Q: What does r²SCAN give for Ag₃Cd (112) (I4/mmm, No. 139)?
A: The H adsorption energy (r2SCAN) is 0.08 eV, the S adsorption energy (r2SCAN) is -0.63 eV and the r²SCAN adsorption energy difference ΔE_H* − ΔE_S* is 0.71 eV.

Task: estimate the r²SCAN result for Pt₈Ge (301) (I4/mmm, No. 139).
Answer: H adsorption energy (r2SCAN) -0.56 eV, O adsorption energy (r2SCAN) 1.01 eV and r²SCAN adsorption energy difference ΔE_H* − ΔE_O* -1.57 eV

Q: What does r²SCAN give for the (112) surface of ThAu2InAl (P4/nmm)?
A: The H adsorption energy (r2SCAN) is -0.52 eV, the NH₂ adsorption energy (r2SCAN) is -1.60 eV and the r²SCAN adsorption energy difference ΔE_H − ΔE_NH₂ is 1.09 eV.

Task: estimate the r²SCAN result for the (100) surface of CuFeSe2 (P-42m).
Answer: H adsorption energy (r2SCAN) -0.11 eV

Q: What does r²SCAN give for Mn₃Fe₂Ge₃ (0001) (P6₃/mcm, No. 193) (slab: large)?
A: The H adsorption energy (r2SCAN) is -0.49 eV.

Q: What does r²SCAN give for the (010) surface of Hf2TiCo2Si3 (Cmcm)?
A: The H adsorption energy (r2SCAN) is -0.72 eV, the S adsorption energy (r2SCAN) is -3.37 eV and the r²SCAN adsorption energy difference ΔE_H* − ΔE_S* is 2.65 eV.